Calculated properties

Ta₃GaC₂ (P6₃/mmc)
functional: r2SCAN
cell volume (12 atoms): 157.2 Å³
volume per atom: 13.10 Å³

Ti₂SnN (P6₃/mmc)
functional: PBEsol
cell volume V (8 atoms): 113.2 Å³

CdCoTe₂ (R3m)
functional: PBEsol
remark: not the ground state
cell volume V (hexagonal axes): 330.0 Å³
number of formula units Z: 3
volume per atom: 27.50 Å³

Ni₂OF₃ (Amm2)
functional: r2SCAN+U
conventional cell volume (Z = 2): 132.0 Å³
volume per atom: 11.00 Å³